First-principles data

r²SCAN gives orthorhombic CaGaB3O7 (No. 67) (calculated at 300 K) a lattice thermal conductivity within one 100 nm grain (a) of 5.8 W/(m K), a lattice thermal conductivity within one 100 nm grain (b) of 7.1 W/(m K) and a lattice thermal conductivity within one 100 nm grain (c) of 4.9 W/(m K).
r²SCAN+rVV10 predicts that WOBr4 (I4) (at 300 K) has a lattice thermal conductivity within one 100 nm grain (a) of 0.63 W/(m K), a lattice thermal conductivity within one 100 nm grain (b) of 0.63 W/(m K) and a lattice thermal conductivity within one 100 nm grain (c) of 5.0 W/(m K).